First-principles data

orthorhombic BaIn2Se4 in Cccm; r2SCAN+rVV10; bulk modulus B 30 GPa
cubic Ba2ScTaSe6 in Fm-3m; r2SCAN+rVV10; bulk modulus B 66 GPa
zinc-blende Si0.5Ge0.5; vdW-DF-C09; bulk modulus B 77 GPa
trigonal BaAlGeH in P3m1; r2SCAN; bulk modulus B 51 GPa
OsSi in Pm-3m; r2SCAN; bulk modulus B 319 GPa
trigonal CaZn2As2 in P-3m1; r2SCAN+rVV10; bulk modulus B 68 GPa
hexagonal AlTi2V2N3 in P6_3/mmc; r2SCAN; bulk modulus B 211 GPa
hexagonal NdNi4Al6 in P-6m2; r2SCAN; bulk modulus B 130 GPa
rhombohedral Ba7Zr(BO3)6 in R-3; r2SCAN; bulk modulus B 58 GPa
monoclinic Hf5TaC6 in C2/m; PET-OMAD-S (machine-learned potential); bulk modulus B 243 GPa
hexagonal Nb2VN3 in P-6m2; r2SCAN; bulk modulus B 306 GPa
tetragonal YGaPbSi in P4/mmm; SevenNet-l3i5 (machine-learned potential); bulk modulus B 59 GPa